Calculated properties

We ran r2SCAN+rVV10 on La3Co2TlSn6 in Cmmm, orthorhombic and found that its unit-cell volume is 589.7 Å³ and its number of formula units Z is 2.
When GaPo in P-6m2, hexagonal is calculated with r2SCAN+rVV10, the unit cell volume is 260.8 Å³ and the number of atoms in the cell is 8.